Mo (P63/mmc) was studied in GGA-PBEsol, where its volume of the unit cell equals 31.17 Å³ and its number of atoms in the cell equals 2.
Within PET-MAD-S 1.6 (machine-learned potential), La₂GaTe (#166) is found to have a conventional cell volume (hexagonal axes, Z = 3) of 395.9 Å³ and a volume per atom of 32.99 Å³.
Within r²SCAN, RbV₄S₈ (#12) is found to have a cell volume V of 639.1 Å³ and a number of formula units Z of 2.
Within HSE, Cu₂NbVO₆ (#146) is found to have a volume of the conventional unit cell (hexagonal axes, 30 atoms) of 328.5 Å³.
Mg₆SSeTe₄ (#156) was studied in r²SCAN, where its conventional cell volume (Z = 1) equals 364.8 Å³.
Ba₂CaNBi (#123) was studied in PBE+D4, where its cell volume V (Z = 1) equals 156.9 Å³.
Within r2SCAN+rVV10, ZnAlPS (#160) is found to have a volume of the conventional unit cell (hexagonal axes, Z = 3) of 238.6 Å³ and a volume per atom of 19.88 Å³.
cubic GdNiSb was studied in r²SCAN, where its volume of the conventional unit cell equals 259.5 Å³, its number of formula units Z equals 4 and its volume per atom equals 21.62 Å³.
SnTe (#194) was studied in r2SCAN+rVV10, where its unit cell volume (4 atoms) equals 128.8 Å³.
CsCl-type RuZr was studied in GGA-PBEsol, where its unit cell volume (Z = 1) equals 33.77 Å³.
Ba₂UCrO₆ (#225) was studied in MACE-MPA-0 (machine-learned potential), where its unit-cell volume equals 591.9 Å³ and its number of formula units Z equals 4.
Within MACE-MPA-0 (machine-learned potential), TaMoFe₄ (#164) is found to have a cell volume of 152.8 Å³ and a number of formula units Z of 2.
Within PET-OMat-S (machine-learned potential), Fe₃Se₄ (#12) is found to have a unit-cell volume of 230.7 Å³ and a number of formula units Z of 2.
Ba₃HfZr₂O₉ (#123) was studied in r²SCAN, where its unit cell volume (Z = 1) equals 221.0 Å³.
TaNbPd4 (C2/m) was studied in PET-MAD-S 1.6 (machine-learned potential), where its conventional cell volume equals 186.5 Å³ and its number of formula units Z equals 2.
NbNiRu (#38) was studied in r²SCAN, where its conventional cell volume equals 167.0 Å³, its number of atoms in the cell equals 12 and its volume per atom equals 13.92 Å³.